DFT results

Within SOGGA11, CsNa2SbSe3S (Cm) is found to have a CBM effective mass of 1.60 mₑ.
Within r2SCAN, PbCrOsO6 (P312) is found to have a CBM effective mass of 1.00 mₑ.
BaHI (P4/nmm) was studied in r²SCAN+rVV10, where its CBM effective mass equals 0.48 mₑ.
Within mTASK, In3Ga3SbAs5 (Pmm2) is found to have a CBM effective mass of 0.04 mₑ.
Within r2SCAN, Ba3SrNb2O9 (P-3m1) is found to have a CBM effective mass of 1.00 mₑ.
KAsS2 (P-3m1) was studied in AM05, where its CBM effective mass equals 0.21 mₑ.
nickelous carbonate (Pna2_1) was studied in r²SCAN+U, where its CBM effective mass equals 23.00 mₑ.
Within r²SCAN+U, NiCr3(OH)6Cl2 (R-3m) is found to have a CBM effective mass of 6.30 mₑ.
RuTeSe (P2_13) was studied in r2SCAN, where its CBM effective mass equals 0.35 mₑ.
Within PBEsol, CuInSnTe4 (I-4) (remark: doubtful: the gap is so narrow that the bands may be inverted) is found to have a CBM effective mass of 0.50 mₑ.
C24H16FeN10Se2 (P-1) was studied in r²SCAN+rVV10, where its CBM effective mass equals 3.70 mₑ.
CdIn2GeO6 (R-3) was studied in LDA, where its CBM effective mass equals 0.18 mₑ.
C16H13NO4S (P-1) was studied in r²SCAN+rVV10, where its CBM effective mass equals 3.90 mₑ.
Tl3SO4F (P-43m) was studied in r2SCAN, where its CBM effective mass equals 0.32 mₑ.
mercury thiochromite (Fd-3m) was studied in r2SCAN, where its CBM effective mass equals 0.13 mₑ.
Within rev-vdW-DF2, tin(II) oxide (I4/m) ((100) in-plane biaxial strain of -2.4%) is found to have a CBM effective mass of 0.53 mₑ.
Within r2SCAN, Nd3TaO7 (C222_1) is found to have a CBM effective mass of 1.50 mₑ.
Within LMBJ, CaAl2Te4 (I422) (+2% biaxial strain in the (110) plane) is found to have a CBM effective mass of 0.34 mₑ.
Cs4Cd2SnSi (Amm2) was studied in OFR2 (remark: doubtful: the gap is so narrow that the bands may be inverted), where its CBM effective mass equals 0.40 mₑ.
Rb3Bi2NpS6 (C2/m) was studied in r²SCAN+rVV10, where its CBM effective mass equals 0.84 mₑ.
InGaCl4 (Pnma) was studied in r²SCAN+rVV10, where its CBM effective mass equals 1.30 mₑ.
Within GLLB-SC, Cd5ZnS5Se (Cm) is found to have a CBM effective mass of 0.16 mₑ.
Ba2Mg2Sb2O (P6_3/mmc) was studied in r²SCAN+rVV10, where its CBM effective mass equals 0.32 mₑ.
Mo2VReS8 (Imm2) was studied in r²SCAN+D3(BJ), where its CBM effective mass equals 0.73 mₑ.